Within rVV10, A15 AuNb3 is found to have a formation energy per atom of -0.07 eV per atom.
Within DFT-r2SCAN, MoMgB4 [Immm, No. 71] is found to have a formation energy per atom of -0.35 eV per atom.
Pd2CuSn [Pmmm] was studied in DFT (LDA) (remark: doubtful: it includes the strain energy of another functional's geometry), where its formation energy per atom equals -0.33 eV per atom.
Within MS0, Al6Ir5Pt [Cmmm, No. 65] (remark: doubtful: it includes the strain energy of another functional's geometry) is found to have a formation energy per atom of -1.01 eV per atom.
Cd2Ga2O5 [R3m] was studied in MACE-MPA-0 (machine-learned potential), where its formation energy per atom equals -1.51 eV per atom.
Within DFT-PBEsol, Mg3Ba3AsN2H3 [R3, No. 146] is found to have a formation energy per atom of -0.58 eV per atom.
Na2CsAs [R3m, No. 160] was studied in DFT-PBEsol, where its formation energy per atom equals -0.34 eV per atom.
Ca2MgAu4Ga3 [P-4m2] was studied in DFT-r2SCAN, where its formation energy per atom equals -0.63 eV per atom.
Within DFT-r2SCAN, Ba3Ca3BiSb2H3 [R32] is found to have a formation energy per atom of -0.99 eV per atom.
Mo2W3S10 [Cm, No. 8] was studied in r²SCAN+D3(BJ)-ATM (remark: doubtful: it includes the strain energy of another functional's geometry), where its formation energy per atom equals -1.02 eV per atom.
PtNiSi [P42/mmc] was studied in DFT-HSE06, where its formation energy per atom equals -0.62 eV per atom.
GaAgY2 [Amm2, No. 38] was studied in MACE-MPA-0 (machine-learned potential), where its formation energy per atom equals -0.46 eV per atom.
Within DFT (LDA), SrCaHf2O6 [Imm2] (remark: doubtful: it includes the strain energy of another functional's geometry) is found to have a formation energy per atom of -3.80 eV per atom.
TaBaO3 [Pm-3m, No. 221] was studied in DFT-r2SCAN, where its formation energy per atom equals -3.14 eV per atom.
Within r²SCAN+rVV10, MgRb2Te2 [Ibam, No. 72] is found to have a formation energy per atom of -1.25 eV per atom.
Within DFT-r2SCAN, Be4FrAs3 [P4/mmm, No. 123] is found to have a formation energy per atom of -0.33 eV per atom.